compound  symmetry  method  MLIP-predicted specific heat at constant pressure at 300 K [J/(mol K)]
Ca₅Ge₃  I4/mcm, #140  a learned potential, quasi-harmonic to first order, at constant pressure, on a structure that the potential relaxed and DFT didn't  194.4
LaCrTeO₆  P3̄1c, #163  a learned potential, quasi-harmonic to first order, at constant pressure, on a structure that the potential relaxed and DFT didn't  164.7
Tb₃HgTl₂  P4/mmm, #123  a learned potential, quasi-harmonic to first order, at constant pressure, on a structure that the potential relaxed and DFT didn't  151.2
TbPd₂SiP  I4mm, #107  a learned potential, quasi-harmonic to first order, at constant pressure, on a structure that the potential relaxed and DFT didn't  117.5
MnSnO₄  P2/c, #13  PET-OMat, quasi-harmonic to first order, at constant pressure (on a structure that the potential relaxed and DFT didn't)  112.8
Ni₃Ga₄Si₃  Im3̄m, #229  a learned potential, quasi-harmonic to first order, at constant pressure, on a structure that the potential relaxed and DFT didn't  239
YRu2Si2  I4/mmm  PET-OMat, quasi-harmonic to first order, at constant pressure, on a structure that the potential relaxed and DFT didn't  111.5
NdAsO₄  I4₁/amd, #141  PET-OMat, quasi-harmonic to first order, at constant pressure (on a structure that the potential relaxed and DFT didn't)  114.6